First-principles data

PET-OMat-S (machine-learned potential) gives Au1 Li3 (space group P4/mmm) a conventional cell volume of 77.47 Å³ and a number of formula units Z of 1.

DFT-PBEsol predicts that C1 N3 Ti4 (space group Cmmm) has a conventional cell volume (Z = 2) of 151.2 Å³.